First-principles data

PET-OMat-S+D3(BJ) (machine-learned potential) gives ordered Hf$_{0.25}$Ti$_{0.25}$Zr$_{0.5}$S$_{0.5}$Se$_{1.5}$ in P1, No. 1 a Hill shear modulus of 27.89 GPa, an E$_{Hill}$ of 67.85 GPa, a maximum phonon frequency at Γ (simulation cell) of 313.1 cm-1 and a ν$_H$ of 0.216.
HSE12s predicts that V$_5$Se$_2$S$_2$ in C2/m, No. 12 (under biaxial strain of +2.4% in the (001) plane) has a calculated energy gap of 0.0 eV.